{"formula": "R-3m LiCoO2(10-14) with a Fm-3m Al(100) overlayer, coincidence cell 2", "xc": "r²SCAN+rVV10", "remark": "this method failed a lab check: work of separation", "interfacial work of separation [J m-2]": 2.58}
{"formula": "LuCu2Si2", "sg": "I4/mmm", "measured": "Debye temperature 376 K (polycrystal, calorimetric, from low-temperature T^3 term, low-temperature specific heat)", "xc": "DFT (r2SCAN)", "remark": "metallic, and in good metals electrons carry most of the heat", "bulk modulus divided by modulus of rigidity": 1.63, "compressional wave velocity [km s⁻¹]": 5.44, "transverse sound velocity [km s⁻¹]": 3.16, "Debye sound velocity vD [km s⁻¹]": 3.51, "θD [K]": 423, "minimum lattice thermal conductivity [W/m-K]": 1.1}
{"formula": "Zn2TiF8", "sg": "C2/m, No. 12", "case": "300 K", "xc": "DFT (r2SCAN)", "frequency at which the normalised accumulated lattice thermal conductivity reaches 50% [1/cm]": 56, "frequency at which the normalised accumulated lattice thermal conductivity reaches 90% [1/cm]": 242}
{"formula": "La4GeAs2Se", "sg": "P2/m, No. 10", "xc": "r²SCAN+rVV10", "absorption cross section per unit volume of a small sphere in water from 400 to 700 nm [μm²/μm³]": 13, "absorption cross section per unit volume of a small sphere in water from 700 to 1350 nm [μm²/μm³]": 7.5}
{"formula": "Y6CuS4", "sg": "Cmcm", "xc": "DFT (r2SCAN)", "density of electronic states at εF [per eV per atom]": 0.50}
{"formula": "w-AlN", "case": "lithium dopant on an aluminum site", "xc": "DFT (r2SCAN)", "trap level Et − Ev (+/0) [eV]": 0.08, "trap level Et − Ev (0/−) [eV]": 0.63, "trap level Et − Ev (−/2−) [eV]": 1.35}
{"formula": "Cs2LiAgF6", "sg": "P-3m1, No. 164", "xc": "DFT (r2SCAN)", "number of electrons in occupied 5p states per Cs atom": 5.9, "occupied Cs 5p band centre relative to the VBM [eV]": -5.30, "number of electrons in occupied 4d states per Ag atom": 8.9, "occupied Ag 4d band centre relative to the VBM [eV]": -3.63, "number of electrons in occupied 2p states per F atom": 5.7, "occupied F 2p band centre relative to the VBM [eV]": -2.15}
{"formula": "half-Heusler NbIrSn", "case": "valence-band holes", "xc": "HSE06 + spin-orbit coupling", "300 K Seebeck coefficient when doped to 1e+18 carriers per cubic centimeter [uV/K]": 624, "300 K Seebeck coefficient when doped to 1e+19 carriers per cubic centimeter [uV/K]": 427, "300 K Seebeck coefficient when doped to 1e+20 carriers per cubic centimeter [uV/K]": 238, "300 K Seebeck coefficient when doped to 1e+21 carriers per cubic centimeter [uV/K]": 99}